DFT results

Calculations on La2Pd3InAl4 (P-4m2, no. 115) with DFT (r2SCAN) yield a ρλ along the worst axis of 38.7 ×10⁻¹⁶ Ω m².
With hybrid DFT (HSE06), we obtain for the V_Zn^{×} defect (site 2 of 5) in MgZn5S5Te (P3m1, no. 156) (48-atom simulation cell) (remark: doubtful: the moment doesn't fit the electron count, so bands are partly filled on this k-mesh) a calculated largest energy gap near the Fermi level of 1.935 eV, a calculated HOMO-LUMO gap of 0.000 eV, a M_tot per cell of 1 μ_B and a largest single-site spin moment (m_max) of 0.191 μ_B.
With DFT (r2SCAN), we obtain for KVO2(SO4) (P212121, no. 19) an abs(CQ) for V of 5.17 MHz, a max. NQR freq. (V) of 1.09 MHz, an EFG Vzz (S) of 3.23 ×10²¹ V/m², an EFG asymmetry (S) of 0.99, an abs(CQ) for S of 5.41 MHz and a max. NQR freq. (S) of 3.12 MHz.
Calculations on silicon ditelluride (I-42d, no. 122) (calculated at 600 K) with r2SCAN+rVV10 yield a 50% thermal conductivity accumulation frequency at 100 nm grain size of 39 cm⁻¹ and a 90% thermal conductivity accumulation frequency at 100 nm grain size of 116 cm⁻¹.
Calculations on Ga2AlN3 (Imm2) with DFT (r2SCAN) yield a N a-axis RMS displacement at 298 K of 0.061 Å, a √⟨u_b²⟩ of N at 298 K of 0.060 Å and an rms displacement of N along c at 298 K of 0.061 Å.
With HSE06 + SOC, we obtain for electrons in the conduction band of Cu2HgSiTe3Se (Cm, no. 8) a S at carrier concentration 1e+18 cm⁻³ and T = 300 K of -276 μV K⁻¹, a S at carrier concentration 1e+19 cm⁻³ and T = 300 K of -117 μV K⁻¹ and a S at carrier concentration 1e+20 cm⁻³ and T = 300 K of -42 μV K⁻¹.
With DFT (r2SCAN), we obtain for W2IrB2 (Immm, no. 71) a mean atomic volume of 11 A^3/atom.
With evGW0@PBEsol, we obtain for Cs2TaOBr5 (I4mm, no. 107) a calculated minimum direct energy gap of 4.945 eV.
With DFT (r2SCAN), we obtain for Zr2MnZn16 (R3m, no. 160) a mean atomic volume of 15 A^3/atom.
With DFT (r2SCAN), we obtain for KCo2Se2 (I4/mmm, no. 139) a dν/dP of the highest-wavenumber mode of 4.6 cm-1/GPa, a mode gamma of the highest-energy phonon of 0.78, a minimum Grüneisen coefficient of vibrational modes with wavenumbers of at least 50 cm-1 of 0.71 and a modulus of volume elasticity of 40 GPa.
With DFT (r2SCAN), we obtain for Ba2PdGa7 (P-4m2, no. 115) a Drude plasma energy ħΩ_p of 4.02 eV, a root-mean-square Fermi velocity of 5.18 ×10⁵ m/s, a ρλ of 18.8 ×10⁻¹⁶ Ω m², a plasma frequency along the direction where it is lowest of 3.20 eV, a Drude plasma energy (maximum over directions) of 4.37 eV and a best-axis ρλ of 16.0 ×10⁻¹⁶ Ω m².
With EAM (force field), we obtain for MoNiAg2Al6 (Amm2, no. 38) (under uniaxial strain of -1% in the [100] direction) (remark: doubtful: it relaxed to a cell whose proportions differ from the given one's by over 8%) a total energy per atom referenced to zero strain of 0.423 meV atom⁻¹ and a uniaxial stress (tension positive) of -0.798 GPa.
With DFT (r2SCAN), we obtain for Sc4MnRh5 (P4/mmm) an unscreened Drude ħω_p of 4.03 eV, a lowest plasmon excitation energy of 10.60 eV, a localised surface plasmon Q factor (−ε1/ε2) for 633 nm light of 0.48, a solar absorptivity of the opaque material of 41 %, a visible light transmission (VLT) through a 10 nm film of 41 % and an energy width ΔE of the hyperbolic window of 0.00 eV.
With DFT (r2SCAN), we obtain for CeUSbN2 (I4mm, no. 107) a N_5d(EF) of Ce in states/(eV·Ce atom) of 0.009, a N_4f(EF) of Ce in states/(eV·Ce atom) of 0.12, a N_6d(EF) of U in states/(eV·U atom) of 0.007, a N_5f(EF) of U in states/(eV·U atom) of 0.078, a N_5s(EF) of Sb in states/(eV·Sb atom) of 0.002 and a N_5p(EF) of Sb in states/(eV·Sb atom) of 0.049.
With DFT (r2SCAN), we obtain for ScWIr6 (P4/mmm, no. 123) a shear modulus G of 201 GPa, a Young's modulus of elasticity of 499 GPa, a Poisson ratio of 0.24, a theoretical density of 19.5 g/cc, a bulk modulus of 317 GPa and a Ranganathan–Ostoja-Starzewski anisotropy index of 0.42.
With r2SCAN with HSE06 band edges, we obtain for the amorphous HfO2–Ir3W interface (remark: a learned potential made the glass; doubtful) a Schottky barrier to the valence band of 3.177 eV.
With DFT (r2SCAN), we obtain for LaYRh2B2N2 (P4mm, no. 99) a ΔHf of -1.2 eV/atom.
With r2SCAN+rVV10, we obtain for MgCdZn2Te4 (I-42m, no. 121) an average Mg Bader charge of 1.60 e, an average Cd Bader charge of 0.59 e, an average Zn Bader charge of 0.62 e and an average Te Bader charge of -0.86 e.
Calculations on wittichenite BiCu3S3 with DFT (r2SCAN) (remark: signs depend on the cell's orientation) yield a piezoelectric matrix element e14 (stress-charge form) of 0.23 C/m2, a piezoelectric matrix element e25 (stress-charge form) of 0.11 C/m2 and a piezoelectric matrix element e36 (stress-charge form) of 0.21 C/m2.
Calculations on thallium purple bronze TlMo6O17 with r2SCAN+U yield a stiffness coefficient c11 of 165 GPa, a stiffness coefficient c12 of 62.4 GPa, a stiffness coefficient c13 of 36.4 GPa, a stiffness coefficient c33 of 63.3 GPa, a stiffness coefficient c44 of 36.1 GPa and a stiffness coefficient c14 of 7.5 GPa.
Calculations on the (0001) surface of HgGa4Sb4Te (R3m) with DFT (r2SCAN) (remark: may be polar) yield a γ_surf of 0.4 J/m2.
With r2SCAN+U, we obtain for MgMnTeO6 (P-31c, no. 163) (calculated at 600 K) a cubic anharmonicity of the forces at classical thermal amplitudes as a percentage of the harmonic term of 17, a 4ph percentage of the scattering rate of heat-carrying modes of 7 and a coherence contribution to lattice thermal conductivity in percent of 7.
Calculations on the Te_Li defect in ferroelectric lithium niobate (1 of 8 replaced) with DFT-PBEsol yield a ΔE_sub of 7.5 eV.
Calculations on the (001) surface of LiAlH4 (I41/a) (7.8 Å film) with DFT-PBEsol yield a surface ionization energy of 6.4 eV.
With DFT (r2SCAN), we obtain for CrIr3 (Pm-3m, no. 221) a one-dimensional rms displacement of Cr atoms at 0 K of 0.038 Å and a one-dimensional rms displacement of Ir atoms at 0 K of 0.025 Å.
With r2SCAN+U, we obtain for SrTi2O5 (Cmcm, no. 63) a bulk elastic modulus of 151 GPa.
Calculations on Sc2Au4Al3 (Cmce, no. 64) with DFT (r2SCAN) yield a D(EF) of 0.36 per eV per atom.
With DFT-PBEsol, we obtain for α-boron (R-3m, no. 166) (+2.4% biaxial strain in (0001), no Poisson relaxation) a lowest Γ-point phonon frequency excluding acoustic modes (imaginary reported as negative) of 479.6 cm⁻¹, a direction-averaged optical dielectric constant of 9.442, a long-wavelength refractive index n∞ averaged over polarisation directions of 3.073 and an optical birefringence (extraordinary minus ordinary) of -0.444. As measured, unstrained B (beta-rhombohedral, R-3m) has an electronic permittivity of 8.4 (polycrystal, short-wavelength side of the 21 um absorption band). As measured, unstrained B (phase not stated) has a refractive index of 3.4.
With r2SCAN+rVV10, we obtain for tungstenite (tungsten disulfide) (P63/mmc, no. 194) (calculated at 600 K) a 50% thermal conductivity accumulation frequency of 107 cm⁻¹ and a 90% thermal conductivity accumulation frequency of 147 cm⁻¹.
With DFT (r2SCAN), we obtain for Ti4NiGe3 (I4/mcm) a D(EF) of 0.66 per eV per atom.
Calculations on Al3B2P5 (I-4m2) with DFT (r2SCAN) yield an orientationally averaged effective hole mass (harmonic average) of 0.391 mₑ.
With DFT (LDA), we obtain for Ge3Cl2Br4 (P-3m1) (+3.6% biaxial strain in the (0001) plane, other dimensions held) an orientationally averaged effective hole mass (harmonic average) of 1.413 mₑ.